Calculated properties

Rh2TiIn in C2/m, no. 12 by DFT-r2SCAN -> cell volume 249.1 Å³, number of atoms in the cell 16
Sb2STe2 in C2/m, no. 12 by DFT-PBE -> conventional cell volume (Z = 4) 648.6 Å³, volume per atom 32.43 Å³
LaScPt2Ge2 in P-3m1, no. 164 by DFT-PBEsol -> unit cell volume (Z = 1) 116.2 Å³
HfZrS2Te2 in P2/m, no. 10 by rVV10 -> unit cell volume 164.1 Å³, number of formula units Z 1
IrPtSi in F-43m by DFT-r2SCAN -> unit cell volume (Z = 4) 179.7 Å³
Cu2Ge in Fm-3m, no. 225 by r2SCAN-L -> unit cell volume (12 atoms) 181.2 Å³
TmRhZn in Pnma, no. 62 by DFT-r2SCAN -> unit cell volume 215.3 Å³, number of atoms in the cell 12
PbZrO3 in Pnma by DFT-PBEsol -> volume of the conventional unit cell (20 atoms) 278.7 Å³
FrLiBeF4 in P2_1/c, no. 14 by DFT-r2SCAN -> volume of the unit cell 448.6 Å³, number of formula units Z 4
C1b MgAgAs by DFT-r2SCAN -> conventional cell volume (Z = 4) 248.2 Å³, volume per atom 20.68 Å³
Li2CoN in Immm, no. 71 by DFT-PBEsol -> unit-cell volume 87.12 Å³, number of formula units Z 2
barium calcium tungsten oxide in I4/m, no. 87 by PET-OMAD-S (machine-learned potential) -> unit cell volume 292.6 Å³, number of formula units Z 2, volume per atom 14.63 Å³
Sn2Zn3Se3Te2 in R-3m, no. 166 by DFT-PBEsol -> volume of the unit cell (hexagonal axes, 30 atoms) 693.8 Å³
ordered Sn0.2Si0.8 in R-3m, no. 166 by DFT-r2SCAN -> volume of the unit cell (hexagonal axes) 684.8 Å³, number of atoms in the cell 30
CsBa2Co2F9 in R3m, no. 160 by PBE+U -> cell volume (hexagonal axes) 664.0 Å³, number of atoms in the cell 42
Au8Zn2Sn in C2/m by DFT-HSE06 -> unit cell volume 385.7 Å³, number of atoms in the cell 22
HfZrCl8 in P2 by MACE-MPA-0+D3(BJ) (machine-learned potential) -> unit cell volume 280.9 Å³, number of formula units Z 1
ordered Cd0.2Zn0.8Te in I-4m2, no. 119 by PET-OMAD-S (machine-learned potential) -> unit cell volume 583.6 Å³, number of atoms in the cell 20
Nb5Ge3B in P6_3/mcm, no. 193 by DFT-r2SCAN -> volume of the unit cell (Z = 2) 276.5 Å³
LiCu3 in I4/mmm, no. 139 by DFT-r2SCAN -> unit cell volume (Z = 2) 92.48 Å³
L10 NiFe in P4/mmm, no. 123 by AM05 -> unit cell volume 21.45 Å³, number of atoms in the cell 2
Ba3BiP in Pnma, no. 62 by r2SCAN+rVV10 -> volume of the conventional unit cell (20 atoms) 863.8 Å³
1T-titanium(IV) selenide in P-3m1, no. 164 by optB88-vdW -> unit cell volume 68.15 Å³, number of formula units Z 1
Zr5Sn3 in P6_3/mcm, no. 193 by HSEsol -> volume of the unit cell (Z = 2) 351.8 Å³, volume per atom 21.99 Å³
Sc4Mg3Co2 in P2/m, no. 10 by DFT-r2SCAN -> unit cell volume (9 atoms) 184.5 Å³, volume per atom 20.50 Å³
Sr2Zn2In3Ga3 in C2 by DFT-r2SCAN -> unit cell volume (20 atoms) 467.8 Å³
α-NaBH4 in F-43m by DFT-PBE -> volume of the unit cell 233.2 Å³, number of atoms in the cell 24
NbS2ICl in P-1, no. 2 by r2SCAN+rVV10 -> unit cell volume (Z = 2) 252.1 Å³, volume per atom 25.21 Å³
In4Ga4As4BiSb3 in R3m, no. 160 by DFT (LDA) -> conventional cell volume (hexagonal axes) 1347 Å³, number of formula units Z 3, volume per atom 28.07 Å³
Cu2InAlTe4 in I-42m, no. 121 by DFT-r2SCAN -> unit-cell volume 460.8 Å³, number of atoms in the cell 16
Ti5Pt2C4 in R-3m, no. 166 by DFT-r2SCAN -> conventional cell volume (hexagonal axes) 388.7 Å³, number of atoms in the cell 33, volume per atom 11.78 Å³
Tb2Co2Al in Immm, no. 71 by DFT-PBEsol -> volume of the unit cell (10 atoms) 172.6 Å³, volume per atom 17.26 Å³